Computed values

1. Pb2Ba3CsF11 [Cm]: r²SCAN cell volume 714.7 Å³, number of atoms in the cell 34
2. spinel CdLu2Se4: r²SCAN unit cell volume 1548 Å³, number of atoms in the cell 56
3. AlCd3ScO6 [R3m]: GGA-PBEsol unit-cell volume (hexagonal axes, Z = 3) 435.7 Å³
4. BeZnPb2As4 [I-4]: r²SCAN unit-cell volume 399.2 Å³, number of formula units Z 2
5. CaSrSe4 [Imma]: SevenNet-l3i5 (machine-learned potential) unit cell volume 1378 Å³, number of atoms in the cell 48, volume per atom 28.72 Å³
6. NbHfCN [R3m]: GGA-PBEsol unit-cell volume (hexagonal axes, Z = 3) 135.0 Å³
7. Mo7Ta [C2/m]: GGA-PBE unit cell volume (16 atoms) 258.0 Å³
8. Ga4PtIrSr2 [Pm]: r²SCAN unit cell volume (Z = 1) 172.6 Å³, volume per atom 21.58 Å³
9. YFe3NiB [P6/mmm]: r²SCAN unit-cell volume (Z = 2) 157.2 Å³, volume per atom 13.10 Å³
10. Ba4CaTe5 [I4/mmm]: HSE cell volume 833.7 Å³, number of formula units Z 2, volume per atom 41.68 Å³
11. TaTiN [Cmmm]: GGA-PBE unit cell volume 156.1 Å³, number of formula units Z 4
12. In4IrBa [Pmma]: rev-vdW-DF2 unit-cell volume (12 atoms) 305.6 Å³
13. Cu2Y2Cd [P4/mbm]: r²SCAN volume of the conventional unit cell 210.1 Å³, number of atoms in the cell 10
14. tellurium dioxide [Fdd2]: r²SCAN unit cell volume (Z = 8) 380.2 Å³, volume per atom 15.84 Å³
15. ZrTa2C3 [I4/mmm]: GGA-PBEsol unit cell volume (Z = 2) 137.7 Å³
16. K3SbS2F4 [P-1]: r²SCAN cell volume V (10 atoms) 215.5 Å³
17. Hg5S3Se2 [R3m]: Stillinger-Weber (force field) unit cell volume (hexagonal axes, 30 atoms) 788.0 Å³
18. Zn6S3SeTe2 [P3m1]: PET-OMAD-S (machine-learned potential) cell volume (12 atoms) 270.8 Å³
19. TiMg2GeO6 [C2/m]: WC unit-cell volume 191.6 Å³, number of atoms in the cell 20, volume per atom 9.579 Å³
20. CaSr8Ba6 [R-3]: r²SCAN volume of the conventional unit cell (hexagonal axes) 2728 Å³, number of formula units Z 3
21. Sn7Se4Te3 [R3m]: GGA-PBEsol unit cell volume (hexagonal axes, 42 atoms) 1187 Å³, volume per atom 28.25 Å³
22. LaSrTlCl6 [P-31c]: r²SCAN+rVV10 cell volume V 612.5 Å³, number of formula units Z 2
23. rock-salt BaTe [Fm-3m]: PBE+D3(BJ) cell volume 339.9 Å³, number of formula units Z 4
24. PtBaSi [P213]: GGA-PBE unit cell volume 301.4 Å³, number of atoms in the cell 12